Simulation summary

Formula, Symmetry, Theory, Computed min. direct gap [eV], Computed energy gap including spin-orbit interaction [eV], Computed direct band gap with SOC [eV]
AuGa5Te8, C2, HSE06, 0.58, 0.40, 0.40